Simulation summary

| Compound | Symmetry | Method | Result |
|---|---|---|---|
| Sr2N2Cl | C2/c, no. 15 | HISS | unit cell volume 395.2 Å³; number of atoms in the cell 20 |
| SnS | P213 | DFT (r2SCAN) | unit cell volume 220.7 Å³; number of atoms in the cell 8 |
| GaAlSb2 | P-4m2, no. 115 | PBE+D4 | unit cell volume 116.2 Å³; number of formula units Z 1 |
| In2PtPd | Immm, no. 71 | hybrid DFT (HSE06) | unit cell volume 140.3 Å³; number of atoms in the cell 8; volume per atom 17.54 Å³ |
| Ge5C3 | R3m, no. 160 | DFT (PBEsol) | unit cell volume (hexagonal axes) 356.7 Å³; number of atoms in the cell 24; volume per atom 14.86 Å³ |
| CuMn2WO6 | P1 | r2SCAN+U | unit cell volume 113.4 Å³; number of formula units Z 1 |
| Pd2LaP2 | I4/mmm, no. 139 | DFT (r2SCAN) | unit cell volume (Z = 2) 176.4 Å³ |
| RuTiBa2O6 | P4/mmm, no. 123 | SevenNet-0 (machine-learned potential) | unit cell volume (10 atoms) 132.6 Å³ |